Computed values

| Formula | Space group | Case | Method | Result |
|---|---|---|---|---|
| wurtzite indium nitride | P6_3mc, no. 186 | +2.4% uniaxial strain along [11-20] | GFN1-xTB (tight binding) | E_strain 2.635 meV atom⁻¹; σ_uniaxial (tensile > 0) 2.032 GPa |
| TiSiC2 | R3m, no. 160 | -0.75% biaxial strain in the (0001) plane | MACE-MPA-0 (machine-learned potential) | E_strain 1.590 meV atom⁻¹; half-trace of the in-plane stress tensor (compression negative) -2.921 GPa |
| HfSeTe | P2/m, no. 10 | +2.4% uniaxial strain along [100] | PBE+D3(BJ) | E_strain 1.830 meV atom⁻¹; σ_uniaxial (tensile > 0) 0.908 GPa |
| HfWN2 | P-6m2, no. 187 | -0.8% uniaxial strain along [0001] | PET-MAD-S 1.6 (machine-learned potential) | E_strain 1.144 meV atom⁻¹; σ_uniaxial (tensile > 0) -4.221 GPa |
| cubic calcium fluoride | - | +1.5% biaxial strain in the (001) plane | PET-OMat-S (machine-learned potential) | E_strain 3.362 meV atom⁻¹; half-trace of the in-plane stress tensor (compression negative) 2.498 GPa |
| tetragonal yttrium dicarbide | I4/mmm, no. 139 | -3% uniaxial strain along [001] | PET-OMat-S (machine-learned potential) | E_strain 19.25 meV atom⁻¹; σ_uniaxial (tensile > 0) -15.85 GPa |
| LiAlSi | F-43m, no. 216 | +1% biaxial strain in the (110) plane | MACE-MPA-0 (machine-learned potential) | E_strain 1.389 meV atom⁻¹; half-trace of the in-plane stress tensor (compression negative) 1.271 GPa |
| Al2PSb | P3m1 | -4.5% biaxial strain in the (0001) plane | DFT-PBEsol | E_strain 48.17 meV atom⁻¹; half-trace of the in-plane stress tensor (compression negative) -7.181 GPa |
| hcp Rh | P63/mmc | +1% uniaxial strain along [0001], other dimensions held | MEAM (force field) | E_strain 2.259 meV atom⁻¹; σ_uniaxial (tensile > 0) 5.159 GPa |
| TiSiO4 (titanium orthosilicate) | I-4m2, no. 119 | +2.4% uniaxial strain along [110] | PET-OMat-S (machine-learned potential) | E_strain 3.944 meV atom⁻¹; σ_uniaxial (tensile > 0) 5.162 GPa |
| rhombohedral germanium telluride | - | -2.4% biaxial strain in the (0001) plane | PET-OMAD-S (machine-learned potential) | E_strain 6.995 meV atom⁻¹; half-trace of the in-plane stress tensor (compression negative) -1.822 GPa |
| delafossite AgInO2 | R-3m | -0.5% biaxial strain in the (0001) plane | PET-MAD-S 1.6+D3(BJ) (machine-learned potential) | E_strain 0.460 meV atom⁻¹; half-trace of the in-plane stress tensor (compression negative) -1.026 GPa |
| zinc-blende AlP | F-43m | +0.8% uniaxial strain along [001] | GFN1-xTB (tight binding) | E_strain 0.300 meV atom⁻¹; σ_uniaxial (tensile > 0) 0.540 GPa |
| Ta2NbN3 | R32, no. 155 | +3.6% biaxial strain in the (0001) plane, other dimensions held | DFT-PBEsol | E_strain 67.60 meV atom⁻¹; half-trace of the in-plane stress tensor (compression negative) 26.30 GPa |
| ZrS (zirconium monosulfide) | P4/nmm, no. 129 | +2.25% shear strain between [100] and [001] | PET-OMat-S (machine-learned potential) | E_strain 0.291 meV atom⁻¹; shear stress 0.148 GPa |
| Pt2Al3 | P-3m1, no. 164 | +3% biaxial strain in the (0001) plane, other dimensions held | DFT-PBEsol | E_strain 31.05 meV atom⁻¹; half-trace of the in-plane stress tensor (compression negative) 9.733 GPa |